Calculated properties

BaMgYTaO₆ [F4̄3m, No. 216] was studied in HSE06 hybrid DFT, where its unit cell volume equals 505.2 Å³ and its number of formula units Z equals 4. CrCoPt₆ [P4mm, No. 99] was studied in DFT (PBEsol), where its unit cell volume equals 113.8 Å³ and its number of formula units Z equals 1. Within DFT (PBEsol), MoRu [Pm-3m] is found to have a volume of the conventional unit cell (Z = 1) of 29.11 Å³. ScPdSi [Pnma] was studied in r2SCAN meta-GGA, where its unit-cell volume (Z = 4) equals 198.5 Å³ and its volume per atom equals 16.54 Å³. CsRbAu2 [P4/mmm] was studied in PET-OMat-S (machine-learned potential), where its volume of the unit cell equals 157.1 Å³, its number of formula units Z equals 1 and its volume per atom equals 39.28 Å³. Within r2SCAN+D4, Pb3(B3O7)(NO3) [Pnma] is found to have a unit cell volume (Z = 4) of 911.9 Å³. Within DFT-LDA, Ag₂AlGaTe₄ [I4̄, No. 82] is found to have a cell volume of 469.9 Å³, a number of atoms in the cell of 16 and a volume per atom of 29.37 Å³. Within vdW-DF2, hcp Dy [P6₃/mmc, No. 194] is found to have a unit-cell volume of 66.34 Å³ and a number of atoms in the cell of 2. SrCaLaTaO₆ [Cm, No. 8] was studied in SevenNet-0 (machine-learned potential), where its unit cell volume equals 300.6 Å³, its number of atoms in the cell equals 20 and its volume per atom equals 15.03 Å³. CsTmS₂ [P6₃/mmc, No. 194] was studied in r2SCAN meta-GGA, where its conventional cell volume (Z = 2) equals 227.7 Å³ and its volume per atom equals 28.46 Å³. tetragonal Mn2NiGa [I-4m2] was studied in r2SCAN meta-GGA, where its conventional cell volume equals 103.5 Å³ and its number of formula units Z equals 2. W₂MoSi₆ [C222, No. 21] was studied in DFT (PBE), where its volume of the conventional unit cell (Z = 2) equals 245.2 Å³.